Computed values

| formula | space group | method | remark | result |
|---|---|---|---|---|
| Ca4P2Te | I-42d | r2SCAN+rVV10 | - | conventional cell volume (Z = 4) 713.4 Å³; volume per atom 25.48 Å³ |
| AlGa₂In₄AsSb₆ | No. 8 | PET-MAD-S 1.6 (machine-learned potential) | - | conventional cell volume 876.6 Å³; number of formula units Z 2 |
| ZrGeO₄ | No. 88 | rigid-ion Morse (force field) | - | conventional cell volume (24 atoms) 252.9 Å³ |
| Zn2Hg3Se2Te3 | Cm | Stillinger-Weber (force field) | - | conventional cell volume (20 atoms) 581.3 Å³ |
| triclinic WCuO₄ | - | PBEsol | not the ground state | conventional cell volume 132.7 Å³; number of formula units Z 2 |
| ReO₃ | No. 191 | PBE | - | conventional cell volume 177.1 Å³; number of formula units Z 3; volume per atom 14.76 Å³ |
| Fe2Pt3PdNi2 | Pmm2 | PBEsol | - | conventional cell volume (Z = 1) 104.9 Å³; volume per atom 13.11 Å³ |
| Pb4GeSe3Te2 | R3m | r2SCAN | - | conventional cell volume (hexagonal axes, 30 atoms) 899.3 Å³ |